Simulation summary

Q: What does r2SCAN shifted to the HSE06 gap give for Sr$_2$CaWO$_6$ [I4/m]?
A: The refractive index in the long-wavelength limit is 2.01, the high-frequency dielectric constant is 4.04, the n(589 nm) is 2.06, the long-wavelength Δn is 0.008, the birefringence Δn at 589 nm is 0.007 and the Abbe value is 27.